Within PBE, defect chalcopyrite cadmium gallium telluride is found to have a unit cell volume of 469.1 Å³ and a number of atoms in the cell of 14.

Within PET-OMAD-S (machine-learned potential), tetragonal Cs2Mg5Sn3 in I4/mmm is found to have a unit cell volume (Z = 2) of 613.8 Å³.

Within PBEsol, cubic Ca4Po3Te in Pm-3m is found to have a unit cell volume of 264.2 Å³ and a number of atoms in the cell of 8.

Within r²SCAN, InAl2BAs4 in Amm2 is found to have a unit cell volume of 349.8 Å³, a number of formula units Z of 2 and a volume per atom of 21.86 Å³.

Within r²SCAN, CoPd2Au6Zn9 in P-31m is found to have a unit cell volume of 268.0 Å³ and a number of formula units Z of 1.

orthorhombic silver(I) chromate was studied in r2SCAN0, where its unit cell volume equals 388.9 Å³, its number of atoms in the cell equals 28 and its volume per atom equals 13.89 Å³.

Within r2SCAN+rVV10, rhombohedral Li8NpTe6 in R-3 is found to have a unit cell volume (hexagonal axes, 45 atoms) of 1119 Å³.

Cs5H4F in R-3m was studied in SevenNet-l3i5 (machine-learned potential), where its unit cell volume (hexagonal axes, 30 atoms) equals 991.1 Å³.

Within PBEsol, monoclinic Fe3PtNi4 in C2/m is found to have a unit cell volume of 182.3 Å³ and a number of formula units Z of 2.

trigonal Ga3AlP3As in P3m1 was studied in PBEsol, where its unit cell volume (8 atoms) equals 166.5 Å³.

Within PET-OMat-S (machine-learned potential), rhombohedral HfMoFe2Sb2 in R3m is found to have a unit cell volume (hexagonal axes, Z = 3) of 320.6 Å³.

Within r²SCAN, Y3Pd2Ga3Ge in P-62m is found to have a unit cell volume (9 atoms) of 180.4 Å³.

Within PET-MAD-S 1.6 (machine-learned potential), cubic Ga2PSb in F-43m is found to have a unit cell volume (64 atoms) of 1566 Å³.

Within r2SCAN+SOC, orthorhombic HfTaW2C4 in Cmmm is found to have a unit cell volume of 175.6 Å³, a number of atoms in the cell of 16 and a volume per atom of 10.97 Å³.

Within r2SCAN+rVV10, trigonal SnSiTe3 in P-31m is found to have a unit cell volume of 314.4 Å³ and a number of atoms in the cell of 10.

Within PBE+D3(BJ), rhombohedral zinc silicon nitride in R3m is found to have a unit cell volume (hexagonal axes, Z = 3) of 126.2 Å³.